DFT results

niobium tetratelluride (P4/mcc, No. 124) / N12 / volume of the unit cell: 282.5 Å³ / number of atoms in the cell: 10 / volume per atom: 28.25 Å³